Calculated properties

MnRhSiTi (F-43m); r2SCAN; heat capacity Cv at 50 K 8.0 J/(mol K); heat capacity Cv at 100 K 38.0 J/(mol K); heat capacity Cv at 200 K 74.8 J/(mol K); heat capacity Cv at 298 K 87.2 J/(mol K); heat capacity Cv at 600 K 96.4 J/(mol K); heat capacity Cv at 1000 K 98.4 J/(mol K)
sodium pentasulfide (Na2S5) (Pnma); r2SCAN; heat capacity Cv at 50 K 53.2 J/(mol K); heat capacity Cv at 100 K 102.9 J/(mol K); heat capacity Cv at 200 K 143.5 J/(mol K); heat capacity Cv at 298 K 158.2 J/(mol K); heat capacity Cv at 600 K 170.1 J/(mol K); heat capacity Cv at 1000 K 172.9 J/(mol K)
Ge2MnO7Sr2 (P-421m); r2SCAN+U; heat capacity Cv at 50 K 58 J/(mol K); heat capacity Cv at 100 K 121 J/(mol K); heat capacity Cv at 200 K 193 J/(mol K); heat capacity Cv at 298 K 233 J/(mol K); heat capacity Cv at 600 K 277 J/(mol K); heat capacity Cv at 1000 K 290 J/(mol K)
CdMgPb2Rb4 (C2/m); r2SCAN; heat capacity Cv at 50 K 144.8 J/(mol K); heat capacity Cv at 100 K 179.2 J/(mol K); heat capacity Cv at 200 K 193.6 J/(mol K); heat capacity Cv at 298 K 196.8 J/(mol K); heat capacity Cv at 600 K 199.2 J/(mol K); heat capacity Cv at 1000 K 199.2 J/(mol K)
anatase-type tantalum oxynitride (TaON); r2SCAN; heat capacity Cv at 50 K 9.3 J/(mol K); heat capacity Cv at 100 K 24.6 J/(mol K); heat capacity Cv at 200 K 43.8 J/(mol K); heat capacity Cv at 298 K 54.9 J/(mol K); heat capacity Cv at 600 K 68.1 J/(mol K); heat capacity Cv at 1000 K 72.0 J/(mol K)
As6Sn2Sr5 (Pbam); r2SCAN+rVV10; heat capacity Cv at 50 K 135 J/(mol K); heat capacity Cv at 100 K 246 J/(mol K); heat capacity Cv at 200 K 300 J/(mol K); heat capacity Cv at 298 K 313 J/(mol K); heat capacity Cv at 600 K 321 J/(mol K); heat capacity Cv at 1000 K 324 J/(mol K)
La3BiO7 (Cmcm); r2SCAN; heat capacity Cv at 50 K 53 J/(mol K); heat capacity Cv at 100 K 118 J/(mol K); heat capacity Cv at 200 K 196 J/(mol K); heat capacity Cv at 298 K 231 J/(mol K); heat capacity Cv at 600 K 262 J/(mol K); heat capacity Cv at 1000 K 270 J/(mol K)
sodium lutetium sulfide (NaLuS2) (R-3m); r2SCAN; heat capacity Cv at 50 K 24.0 J/(mol K); heat capacity Cv at 100 K 58.0 J/(mol K); heat capacity Cv at 200 K 85.2 J/(mol K); heat capacity Cv at 298 K 92.8 J/(mol K); heat capacity Cv at 600 K 98.0 J/(mol K); heat capacity Cv at 1000 K 99.2 J/(mol K)
In3Zr (I4/mmm); r2SCAN; heat capacity Cv at 50 K 44.8 J/(mol K); heat capacity Cv at 100 K 78.0 J/(mol K); heat capacity Cv at 200 K 93.6 J/(mol K); heat capacity Cv at 298 K 96.8 J/(mol K); heat capacity Cv at 600 K 99.2 J/(mol K); heat capacity Cv at 1000 K 99.6 J/(mol K)
B2CoGaO6 (R-3); r2SCAN+U; heat capacity Cv at 50 K 7 J/(mol K); heat capacity Cv at 100 K 36 J/(mol K); heat capacity Cv at 200 K 102 J/(mol K); heat capacity Cv at 298 K 145 J/(mol K); heat capacity Cv at 600 K 207 J/(mol K); heat capacity Cv at 1000 K 232 J/(mol K)
B8CuDy2O16 (P21/c); r2SCAN; heat capacity Cv at 50 K 49 J/(mol K); heat capacity Cv at 100 K 143 J/(mol K); heat capacity Cv at 200 K 281 J/(mol K); heat capacity Cv at 298 K 381 J/(mol K); heat capacity Cv at 600 K 545 J/(mol K); heat capacity Cv at 1000 K 618 J/(mol K)
HfN8Ti7 (Fm-3m); r2SCAN; heat capacity Cv at 50 K 22 J/(mol K); heat capacity Cv at 100 K 99 J/(mol K); heat capacity Cv at 200 K 227 J/(mol K); heat capacity Cv at 298 K 298 J/(mol K); heat capacity Cv at 600 K 368 J/(mol K); heat capacity Cv at 1000 K 387 J/(mol K)
BaMn2O14P4 (P-1); r2SCAN+U; heat capacity Cv at 50 K 52 J/(mol K); heat capacity Cv at 100 K 136 J/(mol K); heat capacity Cv at 200 K 260 J/(mol K); heat capacity Cv at 298 K 338 J/(mol K); heat capacity Cv at 600 K 449 J/(mol K); heat capacity Cv at 1000 K 494 J/(mol K)
MgO3Pb (R3c); r2SCAN; heat capacity Cv at 50 K 13.5 J/(mol K); heat capacity Cv at 100 K 36.5 J/(mol K); heat capacity Cv at 200 K 77.5 J/(mol K); heat capacity Cv at 298 K 98.0 J/(mol K); heat capacity Cv at 600 K 117.0 J/(mol K); heat capacity Cv at 1000 K 122.0 J/(mol K)
F2O4RbSSb (Pna21); r2SCAN; heat capacity Cv at 50 K 59.4 J/(mol K); heat capacity Cv at 100 K 99.9 J/(mol K); heat capacity Cv at 200 K 142.2 J/(mol K); heat capacity Cv at 298 K 167.4 J/(mol K); heat capacity Cv at 600 K 202.5 J/(mol K); heat capacity Cv at 1000 K 215.1 J/(mol K)
Ni2Si(P2O7)2 (C2/c); r2SCAN+U; heat capacity Cv at 50 K 42 J/(mol K); heat capacity Cv at 100 K 126 J/(mol K); heat capacity Cv at 200 K 248 J/(mol K); heat capacity Cv at 298 K 326 J/(mol K); heat capacity Cv at 600 K 441 J/(mol K); heat capacity Cv at 1000 K 489 J/(mol K)
MgO8Ru2 (P1); r2SCAN+rVV10; heat capacity Cv at 50 K 57 J/(mol K); heat capacity Cv at 100 K 108 J/(mol K); heat capacity Cv at 200 K 169 J/(mol K); heat capacity Cv at 298 K 204 J/(mol K); heat capacity Cv at 600 K 249 J/(mol K); heat capacity Cv at 1000 K 264 J/(mol K)
CuO12Ru2Sr6 (C2/m); r2SCAN; heat capacity Cv at 50 K 90 J/(mol K); heat capacity Cv at 100 K 223 J/(mol K); heat capacity Cv at 200 K 370 J/(mol K); heat capacity Cv at 298 K 435 J/(mol K); heat capacity Cv at 600 K 498 J/(mol K); heat capacity Cv at 1000 K 514 J/(mol K)
H6NaRb2Rh (P-3m1); r2SCAN; heat capacity Cv at 50 K 56 J/(mol K); heat capacity Cv at 100 K 84 J/(mol K); heat capacity Cv at 200 K 112 J/(mol K); heat capacity Cv at 298 K 138 J/(mol K); heat capacity Cv at 600 K 192 J/(mol K); heat capacity Cv at 1000 K 222 J/(mol K)
H4PdRb2 (P42/mnm); r2SCAN; heat capacity Cv at 50 K 53.2 J/(mol K); heat capacity Cv at 100 K 70.7 J/(mol K); heat capacity Cv at 200 K 90.3 J/(mol K); heat capacity Cv at 298 K 106.4 J/(mol K); heat capacity Cv at 600 K 138.6 J/(mol K); heat capacity Cv at 1000 K 156.8 J/(mol K)
Eu2MnSi2O7 (P-421m); r2SCAN+U; heat capacity Cv at 50 K 55 J/(mol K); heat capacity Cv at 100 K 110 J/(mol K); heat capacity Cv at 200 K 176 J/(mol K); heat capacity Cv at 298 K 216 J/(mol K); heat capacity Cv at 600 K 269 J/(mol K); heat capacity Cv at 1000 K 287 J/(mol K)
CaS8SrY4 (R3m); r2SCAN+rVV10; heat capacity Cv at 50 K 85 J/(mol K); heat capacity Cv at 100 K 197 J/(mol K); heat capacity Cv at 200 K 294 J/(mol K); heat capacity Cv at 298 K 322 J/(mol K); heat capacity Cv at 600 K 342 J/(mol K); heat capacity Cv at 1000 K 347 J/(mol K)
hafnium diphosphide (HfP2) (Pnma); r2SCAN; heat capacity Cv at 50 K 11.7 J/(mol K); heat capacity Cv at 100 K 33.6 J/(mol K); heat capacity Cv at 200 K 58.2 J/(mol K); heat capacity Cv at 298 K 66.6 J/(mol K); heat capacity Cv at 600 K 72.6 J/(mol K); heat capacity Cv at 1000 K 74.1 J/(mol K)
Ga3InSe4 (P63mc); r2SCAN+rVV10; heat capacity Cv at 50 K 69.6 J/(mol K); heat capacity Cv at 100 K 132.8 J/(mol K); heat capacity Cv at 200 K 176.8 J/(mol K); heat capacity Cv at 298 K 188.8 J/(mol K); heat capacity Cv at 600 K 196.8 J/(mol K); heat capacity Cv at 1000 K 198.4 J/(mol K)